orthorhombic ZnSeO₃ [Pnma, No. 62], V_{O} defect, site 8d at 0.19 0.08 0.37, in the growth that favours it most by r2SCAN with HSE06 band edges (remark: further charges may be stable) -> formation energy with the Fermi level at midgap 1.50 eV
tetragonal AgCuCdSiS₄ [I4̄, No. 82], Ho_{Cd} defect, in the growth that favours it most by r2SCAN with HSE06 band edges -> formation energy with the Fermi level at midgap 1.17 eV
orthorhombic Cs₂CdSn₃Se₈ [P2₁2₁2₁, No. 19], Cd_{Sn} defect, site 4a at 0.23 0.43 0.98, in the growth that favours it most by r2SCAN+rVV10 with HSE06 band edges (remark: further charges may be stable) -> formation energy with the Fermi level at midgap 1.23 eV
zircon-type ScVO4 [I41/amd], F on O's site, in the growth that favours it most by r2SCAN with HSE06 band edges (remark: further charges may be stable) -> formation energy with the Fermi level at midgap 0.01 eV
YSc3O6 [P21/m], N on O's site, site 2e at 0.92 0.25 0.59, in the growth that favours it most by r2SCAN with HSE06 band edges -> formation energy with the Fermi level at midgap 1.80 eV
tetragonal Cu₄CdZnSn₂S₈ [P4̄2m, No. 111], V_{Cd} defect, in the growth that favours it most by r2SCAN with HSE06 band edges (remark: further charges may be stable) -> formation energy with the Fermi level at midgap 1.40 eV
rhombohedral ordered Cd₀.₅Zn₀.₅Te [R3m, No. 160], Cr_{Zn} defect, in the growth that favours it most by r2SCAN+rVV10 with HSE06 band edges (remark: further charges may be stable) -> formation energy with the Fermi level at midgap 0.71 eV
rhombohedral Ba₂Mg(BO₃)₂ [R3̄m, No. 166], Be_{B} defect, in the growth that favours it most by r2SCAN with HSE06 band edges (remark: further charges may be stable) -> formation energy with the Fermi level at midgap -0.48 eV